[r2SCAN] Sr3Ga2O6 [I4/mmm], at 300 K: κph ∥ a = 6.2 W m-1 K-1, b-direction phonon thermal conductivity kph = 6.2 W m-1 K-1, lattice thermal conductivity κl in the c direction = 4.5 W m-1 K-1
[r2SCAN] Ir₃Ti₂Ca [P4/mmm, No. 123]: interband ε2 at 0.5 eV = 43, interband ε2 at 0.75 eV = 32, interband ε2 at 1 eV = 26, interband ε2 at 1.25 eV = 25, interband ε2 at 1.5 eV = 26, interband ε2 at 2 eV = 25
[HSE06+SOC] Ba2MgGa2P4 [C2/m], holes: Seebeck coefficient at 600 K and a carrier concentration of 1e+18 cm⁻³ = 681 μV K⁻¹, Seebeck coefficient at 600 K and a carrier concentration of 1e+19 cm⁻³ = 485 μV K⁻¹, Seebeck coefficient at 600 K and a carrier concentration of 1e+20 cm⁻³ = 287 μV K⁻¹, Seebeck coefficient at 600 K and a carrier concentration of 1e+21 cm⁻³ = 100 μV K⁻¹
[r²SCAN+U] Na3MnCr2O6 [C2/m]: magnetic moment per atom = 0.00 μ_B/atom
[r²SCAN+rVV10] AlLiGe₂Se₄ [P2₁/c, No. 14], (010) surface plane, atoms: as cut: surface ionization energy (IE) calculated with a semilocal XC functional = 5.50 eV, depth of the conduction band minimum below the vacuum level in semilocal DFT = 3.55 eV
[r2SCAN] Nb3S [I-42m]: unscreened plasma energy of the conduction electrons = 2.20 eV, minimum unscreened plasma energy over polarizations = 1.86 eV, lowest plasmon excitation energy = 22.10 eV, −ε1/ε2 at 633 nm = 0.03, solar-weighted absorptance of an optically thick sample = 37 %, visible transmittance T_vis at a film thickness of 10 nm = 14 %
[r²SCAN+rVV10] WS₂ (0001) [P6₃/mmc]/RbH (100) [Fm3̄m] junction: separation work = 0.246 J m-2, shortest distance across the interface = 3.43 Å, interfacial dipole = 0.893 eV
[r²SCAN+U] V4O3F9 [P1]: single-crystal elastic constant C45 = -0.6 GPa, single-crystal elastic constant C46 = 2.4 GPa, single-crystal elastic constant C56 = 24.1 GPa
[r2SCAN] IrCr₂ [Fd3̄m, No. 227], (331) surface plane, NM calculation: surface formation energy = 3.41 J m-2
[linear response in r²SCAN] La6Rh2Ag [P-31m]: λ = 1.119
[r2SCAN] GaK₃H₆ [Cmc2₁, No. 36]: non-SOC r2SCAN band gap = 3.84 eV
[r2SCAN] CdPb₃Se₂Te₂ [R3m, No. 160]: E_f = -0.44 eV atom⁻¹
[r²SCAN+rVV10] K3As2Br9 [P-3m1]: formation energy relative to the convex hull = 10 meV/atom, E_coh = 2.72 eV atom⁻¹, density = 3.71 g/cm^3
[r²SCAN+rVV10] SnS [P6₃mc, No. 186]: interband ε2 at 3 eV = 8.9, interband ε2 at 5 eV = 15
[r2SCAN] ordered In₀.₂₅Al₀.₇₅Sb [P3m1, No. 156]: E_f = -0.24 eV atom⁻¹
[r2SCAN] Cr₅Se₈ [C2/m, No. 12]: single-crystal elastic constant C44 = 39.6 GPa, single-crystal elastic constant C55 = 34.8 GPa, single-crystal elastic constant C66 = 35.7 GPa, single-crystal elastic constant C15 = 0.7 GPa, single-crystal elastic constant C25 = -4.3 GPa, single-crystal elastic constant C35 = 6.3 GPa